DFT results

[DFT (r2SCAN)] Fe3Ge (Pm-3m), -3% uniaxial strain along [111], other dimensions held (remark: doubtful): energy relative to the unstrained structure = 11.94 meV per atom
[r2SCAN+rVV10] C6H18N2O6P2 (P21/c): electron density-of-states effective mass = 1.0 mₑ, effective DOS N_c (T = 300 K) = 2.6e+19 per cm³, E_CB2 − E_CB1 = 0.42 eV, hole eff. mass = 10 mₑ, valence band DOS mass = 11 mₑ, N_v at 300 K = 9e+20 per cm³